First-principles data

Within DFT (r2SCAN), HfTaSi2P2 (space group P4mm, #99) is found to have a conventional cell volume of 94.97 Å³, a number of formula units Z of 1 and a volume per atom of 15.83 Å³. Ti2CaPbO6 (space group P4/mmm, #123) was studied in DFT (r2SCAN), where its conventional cell volume equals 118.6 Å³, its number of atoms in the cell equals 10 and its volume per atom equals 11.86 Å³. Within PET-OMat-S (machine-learned potential), SnInAu (space group F-43m, #216) is found to have a conventional cell volume (12 atoms) of 306.6 Å³. Within PBE+D3(BJ), bismuth telluroiodide (BiTeI) (space group P3m1, #156) is found to have a conventional cell volume (3 atoms) of 111.1 Å³ and a volume per atom of 37.04 Å³. Within r²SCAN+D4, antimony (Sb) (space group R-3m, #166) is found to have a conventional cell volume (hexagonal axes) of 87.01 Å³ and a number of atoms in the cell of 3. Sn2Rb2O3 (space group I213, #199) was studied in r²SCAN+rVV10, where its conventional cell volume equals 629.4 Å³ and its number of atoms in the cell equals 28. IrHfLiSi (space group F-43m, #216) was studied in DFT-PBEsol, where its conventional cell volume (16 atoms) equals 229.5 Å³. ZrTb3As4 (space group Cmmm, #65) was studied in DFT-PBEsol, where its conventional cell volume equals 359.7 Å³ and its number of formula units Z equals 2. ZrSi2O6 (space group C2, #5) was studied in DFT-PBEsol, where its conventional cell volume (18 atoms) equals 279.8 Å³. Within DFT (LDA), Mg2Sr2SiGe (space group P4mm, #99) is found to have a conventional cell volume of 146.3 Å³ and a number of formula units Z of 1. GaAl3N2As2 (space group Cmm2) was studied in DFT (r2SCAN), where its conventional cell volume equals 253.6 Å³ and its number of formula units Z equals 2. Hg6PbZnSe8 (space group Pm, #6) was studied in DFT-PBEsol, where its conventional cell volume (Z = 1) equals 465.2 Å³. Within DFT (r2SCAN), NaSiBO4 (space group P63, #173) is found to have a conventional cell volume of 571.2 Å³, a number of formula units Z of 8 and a volume per atom of 10.20 Å³. Within DFT (r2SCAN), Al2PtPd2IrTi2 (space group P-4m2, #115) is found to have a conventional cell volume of 118.5 Å³ and a number of formula units Z of 1. Within hybrid DFT (HSE06), Ag3Lu2Ba (space group P4/mmm, #123) is found to have a conventional cell volume of 155.8 Å³ and a number of formula units Z of 1. Within DFT (r2SCAN), Ga2La3Si3 (space group Cmcm, #63) is found to have a conventional cell volume (Z = 4) of 757.1 Å³. orthorhombic barium titanate was studied in DFT (r2SCAN), where its conventional cell volume (Z = 2) equals 130.2 Å³ and its volume per atom equals 13.02 Å³. Within HSE06+D3(BJ), C24H20ClNO2Se2 (space group P-1) is found to have a conventional cell volume of 1095 Å³ and a number of formula units Z of 2. Within PBE+D3(BJ), Mo3TaS8 (space group P-6m2, #187) is found to have a conventional cell volume (Z = 1) of 211.6 Å³. SnMgLi2Se3S (space group P1, #1) was studied in PET-OMAD-S (machine-learned potential), where its conventional cell volume equals 195.5 Å³ and its number of atoms in the cell equals 8. Zr3B4 (space group Immm, #71) was studied in DFT (r2SCAN), where its conventional cell volume equals 169.8 Å³ and its number of atoms in the cell equals 14. Within PET-OMat-S (machine-learned potential), Y2Ir6Al3B (space group P-6m2) is found to have a conventional cell volume of 196.1 Å³ and a number of atoms in the cell of 12. Within rVV10, P2S (space group C2/m, #12) is found to have a conventional cell volume (Z = 4) of 270.6 Å³. Within DFT-PBEsol, TiOCl (space group Pmmn) is found to have a conventional cell volume of 101.6 Å³ and a number of atoms in the cell of 6. Within DFT (r2SCAN), CoRh4 (space group C2/m, #12) is found to have a conventional cell volume of 133.2 Å³, a number of atoms in the cell of 10 and a volume per atom of 13.32 Å³. Co2La2SiC (space group Immm, #71) was studied in DFT (r2SCAN), where its conventional cell volume (12 atoms) equals 220.7 Å³ and its volume per atom equals 18.39 Å³. Within DFT (r2SCAN), Ir3Nb2Mg (space group P4/mmm, #123) is found to have a conventional cell volume (Z = 1) of 93.78 Å³. Within AM05, PbBa (space group Cmcm, #63) is found to have a conventional cell volume of 323.9 Å³ and a number of atoms in the cell of 8. Within rVV10, rock salt silver chloride (space group Fm-3m, #225) is found to have a conventional cell volume of 174.8 Å³ and a number of atoms in the cell of 8. Within vdW-DF3-opt1, Pb3Mg4S6Se (space group R3m, #160) is found to have a conventional cell volume (hexagonal axes) of 1151 Å³ and a number of atoms in the cell of 42. orthorhombic perovskite lanthanum manganite was studied in DFT-PBEsol, where its conventional cell volume (Z = 4) equals 233.2 Å³. molybdenum tribromide (MoBr3) (space group Pmmn, #59) was studied in rVV10, where its conventional cell volume (Z = 4) equals 460.6 Å³.